DFT results

According to DFT-PBEsol, Mn3Co4Ga (space group I4/mmm) has a volume of the unit cell of 178.0 Å³ and a number of atoms in the cell of 16.

According to DFT-PBEsol, hexagonal NbB₂ has a volume of the unit cell of 27.28 Å³ and a number of atoms in the cell of 3.

At the r2SCAN+rVV10 level, Cu2CdGeTeSe3 (space group Cm) shows a volume of the unit cell of 384.6 Å³, a number of atoms in the cell of 16 and a volume per atom of 24.04 Å³.

At the DFT-r2SCAN level, Y2MgCu4Ge4 (space group Immm) shows a volume of the unit cell of 375.1 Å³ and a number of formula units Z of 2.

At the HISS level, Ta2Cu (space group P21/m) shows a volume of the unit cell of 96.40 Å³ and a number of atoms in the cell of 6.

At the DFT-r2SCAN level, Heusler Ni₂TiGa (space group Fm3̄m, cubic) shows a volume of the unit cell of 198.4 Å³, a number of atoms in the cell of 16 and a volume per atom of 12.40 Å³.

At the DFT-r2SCAN level, K₂CuP₄O₁₂ (space group P2₁/c, monoclinic) shows a volume of the unit cell of 606.1 Å³, a number of formula units Z of 2 and a volume per atom of 15.95 Å³.

According to DFT-PBE, AlGa3P4 (space group P-43m) has a volume of the unit cell of 169.7 Å³ and a number of formula units Z of 1.

At the r2SCAN+rVV10 level, TlMgPS4 (space group I-4) shows a volume of the unit cell of 340.9 Å³ and a number of formula units Z of 2.

At the GFN1-xTB (tight binding) level, In₃AlN₄ (space group C2/m, monoclinic) shows a volume of the unit cell of 426.0 Å³, a number of atoms in the cell of 32 and a volume per atom of 13.31 Å³.

According to SevenNet-l3i5 (machine-learned potential), cubic AlF₃ has a volume of the unit cell of 47.98 Å³, a number of atoms in the cell of 4 and a volume per atom of 11.99 Å³.

At the DFT-HSE06 level, Al6O (space group R-3m) shows a volume of the unit cell (hexagonal axes) of 903.7 Å³ and a number of atoms in the cell of 42.

According to PET-MAD-S 1.6 (machine-learned potential), orthorhombic BeSiN2 (space group Pna21) has a volume of the unit cell of 133.0 Å³, a number of atoms in the cell of 16 and a volume per atom of 8.313 Å³.

According to PET-OMat-S (machine-learned potential), AlNiP (space group I4/mmm, tetragonal) has a volume of the unit cell (Z = 4) of 159.3 Å³ and a volume per atom of 13.27 Å³.

According to DFT-r2SCAN, Ca₂AgSi₂ (space group C2/m, monoclinic) has a volume of the unit cell (20 atoms) of 441.0 Å³.

According to r2SCAN+rVV10, Sn3SbSe2 (space group Pnma) has a volume of the unit cell of 671.8 Å³ and a number of formula units Z of 4.

According to DFT-PBEsol, Ba₄AsP (space group P4/mmm, tetragonal) has a volume of the unit cell of 222.2 Å³ and a number of formula units Z of 1.

According to DFT-PBEsol, GaB2N3 (space group P3m1) has a volume of the unit cell (Z = 1) of 45.61 Å³.

According to r2SCAN+rVV10, C₁₈H₄₈Ge₅ (space group R3, rhombohedral) has a volume of the unit cell (hexagonal axes) of 1936 Å³ and a number of atoms in the cell of 213.

According to DFT (LDA), ScSn₂NbO₆ (space group Amm2, orthorhombic) has a volume of the unit cell (20 atoms) of 264.0 Å³.

According to MACE-MPA-0 (machine-learned potential), TiCo₆Si₂Ge₄ (space group P6̄m2, hexagonal) has a volume of the unit cell (13 atoms) of 165.5 Å³.

According to MACE-MPA-0 (machine-learned potential), InGa₄Al₂N₇ (space group R3m, rhombohedral) has a volume of the unit cell (hexagonal axes) of 501.3 Å³ and a number of formula units Z of 3.

At the MACE-MPA-0 (machine-learned potential) level, orthorhombic MnAl₆ shows a volume of the unit cell (28 atoms) of 419.9 Å³.

At the DFT-PBEsol level, LuAgSSe (space group R3̄m, rhombohedral) shows a volume of the unit cell (hexagonal axes, Z = 6) of 518.6 Å³.

According to DFT-HSE06, ScPd₅As (space group P4/mmm, tetragonal) has a volume of the unit cell (7 atoms) of 111.6 Å³.

At the DFT-HSE06 level, ScRh2Pt2In3 (space group Cm) shows a volume of the unit cell of 269.9 Å³ and a number of formula units Z of 2.

According to r2SCAN+rVV10, CaIn₂Te₄ (space group Cccm, orthorhombic) has a volume of the unit cell (28 atoms) of 949.8 Å³ and a volume per atom of 33.92 Å³.

At the r2SCAN+U level, Mn₂FeO₆ (space group P2₁/c, monoclinic) shows a volume of the unit cell of 170.8 Å³, a number of formula units Z of 2 and a volume per atom of 9.490 Å³.

At the rev-vdW-DF2 level, Hf₂TeS₃ (space group P3̄m1, trigonal) shows a volume of the unit cell of 285.2 Å³, a number of formula units Z of 2 and a volume per atom of 23.77 Å³.

According to DFT-PBEsol, Sc₂InN₃ (space group P3m1, trigonal) has a volume of the unit cell (6 atoms) of 87.80 Å³.

At the PET-MAD-S 1.6 (machine-learned potential) level, YInSTe (space group R3m, rhombohedral) shows a volume of the unit cell (hexagonal axes) of 362.8 Å³ and a number of formula units Z of 3.

According to SCAN, chalcopyrite ZnGeAs₂ has a volume of the unit cell (Z = 4) of 358.2 Å³ and a volume per atom of 22.39 Å³.